crystal & symmetry & theory & result \\
\hline
SnAg$_2$SrSe$_4$ & I222 & r²SCAN+rVV10 & unit cell volume (16 atoms) 423.5 Å³ \\
Tl$_2$TeI$_6$ & P2$_1$/c & SCAN & unit cell volume 748.1 Å³; number of formula units Z 2 \\
Na2BeGeAs2 & P3m1 & PBEsol & unit cell volume 127.2 Å³; number of formula units Z 1 \\
Ru$_2$CaSrO$_6$ & Imm2 & SevenNet-l3i5 (machine-learned potential) & unit cell volume (20 atoms) 244.6 Å³ \\
Au₄B₄TeSSe₆ & P1 & PET-OMAD-S (machine-learned potential) & unit cell volume 295.0 Å³; number of formula units Z 1; volume per atom 18.44 Å³ \\
ordered InTe$_{0.5}$Se$_{0.5}$ & P$\bar{6}$m2 & r²SCAN+D4 & unit cell volume 263.7 Å³; number of atoms in the cell 8 \\
Ni$_2$Gd & Fd$\bar{3}$m & PBEsol & unit cell volume (Z = 8) 354.2 Å³ \\
BeHgCdTe$_3$ & P3m1 & PBE & unit cell volume (6 atoms) 191.3 Å³; volume per atom 31.89 Å³ \\
TlIO$_3$ (thallium(I) iodate) & R3m & HSE06 & unit cell volume (hexagonal axes) 292.3 Å³; number of atoms in the cell 15; volume per atom 19.49 Å³ \\
CaO (calcium oxide) & - & PET-MAD-S 1.6+D3(BJ) (machine-learned potential) & unit cell volume 109.0 Å³; number of formula units Z 4; volume per atom 13.62 Å³ \\
In2GaAlAs4 & R3m & PBEsol & unit cell volume (hexagonal axes, 24 atoms) 609.6 Å³ \\
ZrBi$_2$CaO$_6$ & R$\bar{3}$ & MACE-MPA-0 (machine-learned potential) & unit cell volume (hexagonal axes) 477.4 Å³; number of formula units Z 3; volume per atom 15.91 Å³ \\
Sn$_2$Rh & I4/mcm & r2SCAN & unit cell volume (12 atoms) 236.4 Å³ \\
La3NiAl3Sn2 & P-62m & r2SCAN & unit cell volume 221.4 Å³; number of formula units Z 1 \\
NaCl-type strontium selenide & - & HSE06 & unit cell volume 246.7 Å³; number of atoms in the cell 8 \\
GaW$_2$P & P4mm & PET-OMAD-S (machine-learned potential) & unit cell volume (Z = 1) 57.42 Å³; volume per atom 14.35 Å³ \\